compound & symmetry & method & remark & d ln M/d ln V & modulus of hydrostatic compression [GPa] \\
\hline
FePt$_{6}$Ga & P4/mmm & DFT-r2SCAN & - & 0.27 & 244 \\
Sc$_{8}$RuSn$_{2}$ & Immm & DFT-r2SCAN & - & 0.49 & 73.8 \\
La$_{2}$Fe$_{3}$Co & R$\bar{3}$m & DFT-r2SCAN & - & 0.94 & 81.7 \\
LaMn$_{2}$Ge$_{2}$ & I4/mmm & DFT-r2SCAN & - & 0.54 & 78.9 \\
MgHfCo$_{4}$ & F$\bar{4}$3m & DFT-r2SCAN & - & 1.26 & 151 \\
Fe$_{2}$Pd$_{3}$ & I4/mmm & DFT-r2SCAN & - & 0.30 & 178 \\
VRuB & P$\bar{6}$2m & DFT-r2SCAN & - & 4.01 & 294 \\
Ta$_{2}$Cr$_{3}$Fe & R$\bar{3}$m & DFT-r2SCAN & - & 1.86 & 233 \\
CaScMg & P4/nmm & DFT-r2SCAN & - & 0.28 & 31.8 \\
Y$_{6}$SbP$_{4}$ & Cmcm & DFT-r2SCAN & - & -0.05 & 78.3 \\
TmMn$_{6}$Ge$_{6}$ & P6/mmm & DFT-r2SCAN & 4f moments left out & 1.00 & 135 \\
La-123 (La-123) & - & DFT-r2SCAN & - & 0.99 & 123 \\
CoRhGaAl & F-43m & DFT-r2SCAN & - & 2.30 & 186 \\
Ti$_{2}$Fe$_{2}$RhPtAl$_{2}$ & P$\bar{4}$m2 & DFT-r2SCAN & - & 4.49 & 174 \\
Sc$_{2}$CrIr$_{5}$B$_{2}$ & P4/mbm & DFT-r2SCAN & - & 0.95 & 244 \\
ordered Ta$_{0.5}$Nb$_{0.5}$Fe$_{2}$ & F$\bar{4}$3m & DFT-r2SCAN & - & 1.18 & 191 \\